Simulation summary

La2PdIrGa4 (Amm2) by BEEF-vdW (remark: doubtful: it relaxed to a cell whose proportions differ from the given one's by over 8%) -> volume of the unit cell (Z = 2) 330.5 Å³
α-silver gallium oxide (R-3m) by HSE06 -> cell volume V (hexagonal axes) 145.0 Å³, number of atoms in the cell 12
W2CoRh (Pmm2) by BEEF-vdW -> unit cell volume (4 atoms) 56.89 Å³
Sr2AsBr (R-3m) by mBEEF -> cell volume V (hexagonal axes, 12 atoms) 408.1 Å³, volume per atom 34.01 Å³
ZrIn2Ga (I4/mmm) by PBEsol -> unit cell volume 160.5 Å³, number of atoms in the cell 8, volume per atom 20.06 Å³
Cr2ZnN (P63/mmc) by optB88-vdW -> volume of the unit cell (Z = 2) 85.34 Å³
V2Te (Pmmn) by r2SCAN -> volume of the unit cell (6 atoms) 108.1 Å³
Nb12Bi3Sb (Pmmm) by r2SCAN -> volume of the unit cell (16 atoms) 303.8 Å³
Ba2InBi (Amm2) by PET-OMat-S (machine-learned potential) -> unit cell volume 338.9 Å³, number of formula units Z 2
Ti5Mn4Ag (P4/mmm) by r2SCAN -> volume of the unit cell (10 atoms) 143.3 Å³
CaCuAsN (P4/nmm) by HSE03 -> unit-cell volume (8 atoms) 126.4 Å³, volume per atom 15.80 Å³
Ni5Sb (C2/m) by r2SCAN -> conventional cell volume 142.4 Å³, number of atoms in the cell 12
Hf3Nb2Ga3 (P63/mcm) by LDA -> cell volume V 279.8 Å³, number of atoms in the cell 16
Ta8MoN9 (R3m) by r2SCAN -> volume of the conventional unit cell (hexagonal axes, Z = 3) 577.3 Å³
Nb3C2 (P-3m1) by PBEsol -> unit cell volume 63.91 Å³, number of atoms in the cell 5
MgHg2SeTe2 (P3m1) by revPBE+D3 -> volume of the unit cell 193.9 Å³, number of formula units Z 1
Na4SiCS6 (C2) by PBE -> cell volume V (Z = 2) 548.3 Å³
CdZn2Te3 (I-4m2) by PBEsol -> unit cell volume 358.9 Å³, number of atoms in the cell 12
Pt8SiGe3 (P4/mmm) by PET-OMAD-S (machine-learned potential) -> unit-cell volume 193.4 Å³, number of formula units Z 1, volume per atom 16.12 Å³
NaNpP2O7 (C2) by r2SCAN+U -> unit cell volume (22 atoms) 309.8 Å³
CsHg3F9 (P6/mmm) by r2SCAN -> unit cell volume (Z = 1) 250.8 Å³, volume per atom 19.29 Å³
CaSiN2 (calcium silicon nitride) (P-6m2) by rev-vdW-DF2 -> volume of the unit cell 75.74 Å³, number of formula units Z 1
Rb2LaSbTe3S (Pm) by PET-OMat-S+D3(BJ) (machine-learned potential) -> unit cell volume 288.1 Å³, number of formula units Z 1, volume per atom 36.01 Å³
HfTi3O8 (Cmmm) by LDA -> volume of the conventional unit cell 254.1 Å³, number of formula units Z 2